Calculated properties

formula; symmetry; method; remark; result
InAu2Al; P4/mmm; HISS+SOC; -; unit cell volume (4 atoms) 71.92 Å³
LiLaHfZrO6; I-4; r2SCAN meta-GGA; -; "unit cell volume 264.0 Å³; number of formula units Z 2; volume per atom 13.20 Å³"
tetragonal BiOBr; P4/nmm; HSE06+D3; -; unit cell volume (Z = 2) 119.8 Å³
HfZrO4; Pc; r2SCAN meta-GGA; -; "unit cell volume 134.3 Å³; number of atoms in the cell 12"
TlHgBr3; Pm-3m, cubic; LAK; -; "unit cell volume 177.8 Å³; number of formula units Z 1"
Nb6WRh; I4/mmm, tetragonal; GGA-PBEsol; -; "unit cell volume (Z = 2) 268.0 Å³; volume per atom 16.75 Å³"
V3Si2; P4/mbm; PET-MAD-S 1.6 (machine-learned potential); -; "unit cell volume (10 atoms) 130.3 Å³; volume per atom 13.03 Å³"
RhMoTe4; C2/m, monoclinic; r2SCAN+D4; -; "unit cell volume 601.4 Å³; number of atoms in the cell 24"
GeScSbS4; R3m, rhombohedral; DFT-LDA; -; "unit cell volume (hexagonal axes) 431.1 Å³; number of formula units Z 3"
NaNi2As2; I4/mmm, tetragonal; r2SCAN meta-GGA; -; unit cell volume (Z = 2) 160.5 Å³
MnFeNi2; P4/mmm, tetragonal; GGA-PBE; -; "unit cell volume 47.39 Å³; number of formula units Z 1"
La2AlCr2N5; P-1, triclinic; r2SCAN meta-GGA; -; "unit cell volume 1037 Å³; number of formula units Z 8; volume per atom 12.96 Å³"
Cs3AcBr6; R-3c; r2SCAN+rVV10; -; "unit cell volume (hexagonal axes) 2755 Å³; number of formula units Z 6"
Pt2Al; I4/mmm; GGA-PBEsol; -; "unit cell volume 86.38 Å³; number of atoms in the cell 6"
LiY7Ni7CrF40; P1, triclinic; r2SCAN+U; -; "unit cell volume 786.2 Å³; number of atoms in the cell 56"
SbSiTe3; R-3, rhombohedral; r2SCAN+D4; -; unit cell volume (hexagonal axes, 30 atoms) 982.8 Å³
Cu3AgAl2; C2/c; r2SCAN meta-GGA; -; "unit cell volume 321.4 Å³; number of formula units Z 4"
rock-salt SrS; Fm-3m; GGA-PBEsol; -; "unit cell volume 213.8 Å³; number of formula units Z 4"
Zn3CdSe8; R-3, rhombohedral; MACE-MPA-0 (machine-learned potential); -; "unit cell volume (hexagonal axes) 822.2 Å³; number of atoms in the cell 36; volume per atom 22.84 Å³"
NbTa2; Fd-3m; SCAN; -; unit cell volume (Z = 8) 443.1 Å³
Cs2Bi2O5; P1, triclinic; GGA-PBEsol; doubtful: a reported test of magnetic order or of stability may not show what is said of it; unit cell volume (Z = 1) 209.8 Å³
Ir4Co5; I4/mmm; r2SCAN+rVV10; -; "unit cell volume 222.3 Å³; number of formula units Z 2"
CaPd2AsP3; Imm2, orthorhombic; PET-MAD-S 1.6 (machine-learned potential); -; "unit cell volume (Z = 2) 278.1 Å³; volume per atom 19.86 Å³"
RuRh4; R-3m, rhombohedral; r2SCAN meta-GGA; -; unit cell volume (hexagonal axes, Z = 3) 205.1 Å³
GaAlN2; P3m1, trigonal; GGA-PBEsol; -; "unit cell volume 87.36 Å³; number of formula units Z 2"
Na5Mn2(CO3)2(PO4)2; P-1, triclinic; r2SCAN+U; -; "unit cell volume 606.5 Å³; number of formula units Z 2"
BaSrRuSnO6; I-4, tetragonal; MACE-MPA-0 (machine-learned potential); -; unit cell volume (20 atoms) 275.0 Å³
VMoCr2; Fm-3m; r2SCAN meta-GGA; -; "unit cell volume 211.5 Å³; number of formula units Z 4"
TaW6; I4/mmm, tetragonal; GGA-PBE; -; "unit cell volume 229.8 Å³; number of formula units Z 2"
In6NP5; P3m1, trigonal; GFN1-xTB (tight binding); -; unit cell volume (12 atoms) 301.3 Å³
TaPt6Sb; P21/m, monoclinic; r2SCAN meta-GGA; -; unit cell volume (16 atoms) 259.7 Å³
BaCdTiSe4; I-4, tetragonal; r2SCAN meta-GGA; -; "unit cell volume 431.8 Å³; number of formula units Z 2"